DFT results

When tetragonal NbFePtPd [#119] (in the unit cell of VFePtPd) is calculated with DFT-PBEsol, the magnetic moment per atom is 0.42 μB per atom.
We ran r2SCAN+rVV10 shifted to the HSE06 gap on monoclinic MgCd₅Cl₁₂ [#12] and found that its refractive index along c* at a wavelength of 589 nm is 1.83, its n_a(589 nm) is 1.87 and its index of refraction along b at a wavelength of 589 nm is 1.87.
We ran DFT-HSE06 on Ag2Zn2Mo3O12 [P1] and found that its theoretical VBM–CBM gap is 3.56 eV.
When tetragonal Zr₃Fe₂Ir [#123] is calculated with DFT-r2SCAN, the ρ_calc is 9.45 g/cm³.